First-principles data

Calculations on IrFe$_{2}$V [P4/mmm, #123] with r2SCAN yield a magnetic moment of 0.92 μ_B/atom. With r²SCAN+U, we obtain for VMg$_{4}$O$_{5}$ [P$\bar{3}$m1, #164] a calculated band gap of 2.03 eV. With r2SCAN, we obtain for Ca4RhN [C2/c] an average volume of calcium atoms by Bader partitioning of 17.1 Å³, an average volume of rhodium atoms by Bader partitioning of 53.3 Å³ and an average volume of nitrogen atoms by Bader partitioning of 23.6 Å³. With r²SCAN+rVV10, we obtain for Bi$_{2}$In$_{2}$K$_{3}$ [Immm, #71] a number of electrons in occupied 3p states per K atom of 6.0, an occupied K 3p band centre relative to E$_{F}$ of -15.23 eV, a number of electrons in occupied 5s states per In atom of 1.2, an occupied In 5s band centre relative to E$_{F}$ of -5.78 eV, a number of electrons in occupied 5p states per In atom of 2.1 and a number of electrons in occupied 6s states per Bi atom of 1.7. Calculations on ZrPu$_{2}$Tl$_{3}$S$_{6}$ [C2/m, #12] with r²SCAN+rVV10 yield a number of electrons in occupied 4d states per Zr atom of 2.6, a number of electrons in occupied 3p states per S atom of 4.5 and an occupied S 3p band centre relative to E$_{F}$ of -4.01 eV. Calculations on As2Te2Se [R-3m] with r²SCAN with spin–orbit coupling (remark: The undoped crystal's own electrons and holes change the coefficient by 10 μV/K or more up to 10¹⁸ per cm³ at 600 K and up to 10¹⁹ at 900 K, and the second set's often at heavier doping and lower temperature too. Those values, of which some even have their sign reversed, hang on the gap, and on giving electrons and holes the same relaxation time. r2SCAN usually makes a gap too narrow. HSE06 gives these bands a gap of 0.61 eV) yield a Seebeck coefficient at zero doping and 300 K with 1/τ(E) ∝ DOS(E) of -689 uV/K, a Seebeck coefficient at zero doping and 600 K with 1/τ(E) ∝ DOS(E) of -331 uV/K and a Seebeck coefficient at zero doping and 900 K with 1/τ(E) ∝ DOS(E) of -216 uV/K. With WC, we obtain for Pb2Mg2SSe3 [P4mm] an electron effective mass of 0.56 m0. With optB86b-vdW+SOC, we obtain for Fe2CoNi4W [P4/mmm] (1 + 1 superlattice) a magnetic moment of 0.78 μ_B/atom. Calculations on Zn$_{2}$CaSi$_{4}$As$_{6}$ [P312, #149] with PBEsol yield an atomic volume of 21.1 A^3/atom. Calculations on Ga$_{2}$CoHf [Cmcm, #63] ((100) in-plane biaxial strain of +2%) with N12 yield an average DOS within approximately ±0.2 eV of the Fermi level of 0.441 states/eV per atom. Calculations on C2H12FFeN6O8S2 [C2/c] with r²SCAN+rVV10 yield a S NQCC (absolute value) of 4.72 MHz, a max. NQR freq. (S) of 2.72 MHz, a zz component of the F electric-field-gradient tensor in its principal axis system of 8.41 ×10²¹ V/m² and a fluorine electric field gradient (EFG) asymmetry parameter of 0.45. With r2SCAN, we obtain for GeSi$_{7}$C$_{2}$ [R3m, #160] ((11$\bar{2}$0) in-plane biaxial strain of -0.5%) a lattice strain perpendicular to the (11$\bar{2}$0) planes of 0.279 %.